Computed values

Ni₆₃Ti₂₁P₁₆ metallic glass by r²SCAN (remark: a learned potential made the glass) → Kubo–Greenwood ρ_dc at room temperature 186 μΩ-cm
amorphous Mo72Ni28 by r²SCAN (remark: a learned potential made the glass) → Kubo–Greenwood ρ_dc at room temperature 106 μΩ-cm
Mo₇₇Cu₂₃ metallic glass by r²SCAN (remark: a learned potential made the glass; some cells are partly ordered) → Kubo–Greenwood ρ_dc at room temperature 117 μΩ-cm